Calculated properties

| compound | space group | case | theory | remark | CBM depth below vacuum [eV] |
|---|---|---|---|---|---|
| Fe2TiSi | Fm-3m | (111) surface, ending in Fe over Si, from the bulk band edges | r2SCAN meta-GGA | - | 3.2 |
| CoVO₄(001) | C2/m, No. 12 | t_film = 11.8 Å | PBEsol+U | - | 5.3 |
| Cd₂Ge₂AsP₃(11-1) | C2, No. 5 | P termination above CdGe, from the bulk band edges | r2SCAN meta-GGA | - | 4.2 |
| Te₃SeO₈(101) | P-1, No. 2 | Te termination above O, from the bulk band edges | HSE06 hybrid DFT | - | 2.6 |
| SrV₂O₆ (strontium metavanadate) | C2/c, No. 15 | (001)-oriented surface, t_film = 5.6 Å | vdW-DF2 | - | 5.8 |
| AgPdRhO₄(110) | Imma, No. 74 | half a layer of Ag termination above 2 O, from the bulk band edges | HSE06 hybrid DFT | - | 4.6 |
| Ba₂SmNbO₆ (barium samarium niobate) | Fm-3m, No. 225 | (110)-oriented surface, 2 O termination above Ba₂SmNbO₂, from the bulk band edges | HSE06 hybrid DFT | 4f levels left out | 2.0 |
| KPO₂F₂ (potassium difluorophosphate) | Pnma, No. 62 | (100)-oriented surface, half a layer of F termination above PO₂, F, K, half a layer of F and K, from the bulk band edges | HSE06 hybrid DFT | - | 2.1 |
| RbMgSbBr6 | P312 | (11-20) surface, 14.1 Å film | DFT (PBEsol) | - | 3.9 |
| La2Zn2O5 | Pnma | (100) surface, ending in 2 O over O, from the bulk band edges | HSE06 hybrid DFT | - | 1.8 |
| Al₂BiAs(101) | I-42d, No. 122 | half a layer of Al termination above Bi, from the bulk band edges | r²SCAN+rVV10 | - | 4.0 |
| MgH₂Se₂O₈(011) | P2₁/c, No. 14 | O (out of HO) termination above half a layer of O, Se, H, H (out of HO) and 2 O, from the bulk band edges | r2SCAN meta-GGA | - | 4.6 |
| La₅Gd₃O₁₂(010) | P1, No. 1 | Gd termination above 2 O, from the bulk band edges | r2SCAN meta-GGA | - | 0.4 |
| Pb₂STe(11-20) | R3m, No. 160 | t_film = 12.8 Å | MS0 | - | 3.5 |
| BaLaNO(11-20) | R3m, No. 160 | t_film = 9.4 Å | HISS | - | 1.0 |
| BeZn3S4 | I-42m | (100) surface, 5.2 Å film | DFT (PBEsol) | - | 5.2 |
| Sn₅SSe₄(100) | C2/m, No. 12 | t_film = 12.1 Å | r2SCAN meta-GGA | doubtful: the cells may differ in a second way, such as a distortion that only some of them made, so their differences needn't come from the stated change | 4.0 |
| RbLiCl₂(100) | P4/nmm, No. 129 | t_film = 7.1 Å | HSE06 hybrid DFT | - | 1.3 |
| K₂Co(CO₃)₂·4H₂O(100) | P2₁/c, No. 14 | H termination above O, from the bulk band edges | r²SCAN+U+rVV10 | - | 1.5 |
| Mg3ZnO4 | Cmmm | (010) surface, ending in Mg2O2 over MgZnO2, from the bulk band edges | r2SCAN meta-GGA | - | 1.0 |